DFT results

With rev-vdW-DF2, we obtain for BiTeI [Pmmn] a magnetic moment of 0.00 Bohr magnetons per atom.
Calculations on an O-site vacancy in O9S2TlV [P212121, No. 19] (Wyckoff position 4a (0.05, 0.59, 0.36)) with DD-RSH-CAM (remark: further charges may be stable) yield a charge-state transition level (2+/+) referenced to the VBM of 1.15 eV and a charge-state transition level (2+/+) under the CBM of 3.10 eV.
With r2SCAN meta-GGA, we obtain for La2IrPt [P21/m] a theoretical energy gap of 0.00 eV.
With r2SCAN with HSE06 band edges, we obtain for Zr on Sc's site in scheelite-type ScVO4 [I41/a] (remark: further charges may be stable) a ZPL energy for hole capture by the 0 charge state of 3.23 eV, a Franck-Condon shift d_FC for capture of a hole by a center of charge 0 of 0.72 eV, a mean phonon energy ħω for hole capture at q = 0 of 84 meV, a lower bound on the Huang–Rhys factor S for hole capture in charge state 0 of 8.6, a classical hole capture barrier from the configuration coordinate diagram (initial charge 0) of 2.18 eV and a vertical emission energy for radiative hole capture by the 0 state of 2.51 eV.
With r2SCAN meta-GGA, we obtain for SmCoC2 [Amm2] a ρ (I ∥ a) at 300 K of 54 micro-ohm cm, a resistivity ρ_b at T = 300 K of 67 micro-ohm cm and an electrical resistivity along the c axis at 300 K of 57 micro-ohm cm.
With r2SCAN+rVV10, we obtain for AsTe2Y3 [C2/m, No. 12] a DOS(E_F) of 0.40 per eV per atom.
Calculations on CdLaPSe [R-3m, No. 166] with DFT (PBEsol) (remark: doubtful: two programs disagree under PBEsol) yield a volume per atom of 26.2 Å^3/atom.
Calculations on C16H18 [C2/c, No. 15] with HSE06 hybrid DFT yield a theoretical minimum direct band gap of 4.93 eV and a theoretical band gap in the presence of spin-orbit coupling of 4.78 eV.
With r2SCAN meta-GGA, we obtain for Cu2HgS4Sn [Pmn21, No. 31] an occupation n_5p per Sn atom of 2.0, an occupation n_3p per S atom of 4.8 and a mean energy of the filled sulfur 3p states measured from the Fermi level of -4.08 eV.
With r2SCAN+rVV10, we obtain for tetragonal PbF4(001) on a tetragonal MgF2(100) substrate a W_sep of 0.510 J m-2, a shortest interfacial contact distance of 1.99 Å and an interface dipole of 1.41 eV.
Calculations on BaCaSr2Zn [P4/mmm, No. 123] with r2SCAN meta-GGA yield a CIELAB lightness L* of 78, a CIE 1976 a* coordinate of 2, a b* (CIELAB color) of 0.00 and a CIELAB chroma of 2.
With r2SCAN meta-GGA, we obtain for CuLi3Se6U2 [P-1, No. 2] a magnetic moment of 0.33 Bohr magnetons per atom.